{"compound": "CsMgH3", "space_group": "Pm-3m", "method": "r2SCAN meta-GGA", "cell volume V (5 atoms) [Å³]": 76.30}
{"compound": "CsFeF4", "space_group": "P4/mbm", "method": "r²SCAN+U", "cell volume V (12 atoms) [Å³]": 199.4}